MgCdSSe (P3m1), -0.5% biaxial strain in the (0001) plane | PET-OMAD-S (machine-learned potential) | E_strained − E_unstrained 0.324 meV per atom | avg. in-plane stress (+ = tension) -0.415 GPa
WO₃ (P4̄2₁m), +4.5% shear strain between [110] and [001] | GGA-PBEsol | E_strained − E_unstrained 5.424 meV per atom | σ_shear 2.753 GPa
Cd2Hg4STe5 (P3m1), +0.5% uniaxial strain along [1-100] | r²SCAN | E_strained − E_unstrained 0.060 meV per atom | σ (uniaxial, tension positive) 0.142 GPa
orthorhombic LaTiO₃ (Pnma), -1.6% uniaxial strain along [001] | PET-OMAD-S (machine-learned potential) | E_strained − E_unstrained 1.440 meV per atom | σ (uniaxial, tension positive) -2.455 GPa